According to r²SCAN+rVV10, RbY$_{2}$InSe$_{4}$ [P2/m] has a unit-cell volume (8 atoms) of 232.8 Å³ and a volume per atom of 29.10 Å³.

According to r2SCAN, ZrNb$_{2}$CN$_{2}$ [I4/mmm] has a cell volume V of 137.2 Å³ and a number of formula units Z of 2.

At the MACE-MPA-0+D3(BJ) (machine-learned potential) level, wurtzite CdTe shows a unit cell volume (4 atoms) of 140.6 Å³ and a volume per atom of 35.15 Å³.

According to r²SCAN+rVV10, Ni2NbSn [Fm-3m] has a volume of the unit cell (Z = 4) of 230.2 Å³.